Calculated properties

compound & space group & case & functional & result \\
\hline
YSeS & Immm & p-type transport & HSE06 + spin-orbit coupling & Seebeck coefficient α for a doping density of 1e+18/cm³ at 900 K 600 μV/K; Seebeck coefficient α for a doping density of 1e+19/cm³ at 900 K 521 μV/K; Seebeck coefficient α for a doping density of 1e+20/cm³ at 900 K 325 μV/K; Seebeck coefficient α for a doping density of 1e+21/cm³ at 900 K 136 μV/K \\
AgCrSnSe$_{2}$S$_{2}$ & Imm2 & - & r2SCAN & hole effective mass along the a axis 1.3 m_e; effective mass of holes in the c direction 1.6 m_e; hole effective mass along [010] 2.3 m_e \\